First-principles data

| crystal | space group | theory | result |
|---|---|---|---|
| UB2 | P6/mmm | DFT (r2SCAN) | μ_0M_s 0.42 T; spin polarization of the density of states at the Fermi level 20 % |
| Ba₈Pd₃Ag | #166 | r²SCAN+rVV10 | μ_0M_s 0.016 T; spin polarization of the density of states at the Fermi level 31 % |
| K4YNp3O12 | C2/m | r²SCAN+U | μ_0M_s 0.075 T |
| MgCd₂PuO₆ | #146 | r²SCAN+U | μ_0M_s 0.18 T |
| InCrF₆ | #148 | r²SCAN+U | μ_0M_s 0.33 T |
| AgNpTiS₄ | #74 | DFT (r2SCAN) | μ_0M_s 0.30 T; spin polarization of the density of states at the Fermi level 99 % |
| CrV6Sb3O24 | R3 | r²SCAN+U | μ_0M_s 0.066 T |
| VFe₅Si₄ | #123 | DFT (r2SCAN) | μ_0M_s 0.058 T; spin polarization of the density of states at the Fermi level 14 % |
| YbMnCoGe₂ | #119 | DFT (r2SCAN) | μ_0M_s 0.32 T; spin polarization of the density of states at the Fermi level 45 % |
| C₁₄H₂₈CoN₂O₁₂ | #2 | r²SCAN+U+rVV10 | μ_0M_s 0.072 T |
| YFeCoSi2 | I-4m2 | DFT (r2SCAN) | μ_0M_s 0.035 T; spin polarization of the density of states at the Fermi level -11 % |
| W₂MnNi₉ | #123 | DFT (r2SCAN) | μ_0M_s 0.59 T; spin polarization of the density of states at the Fermi level 77 % |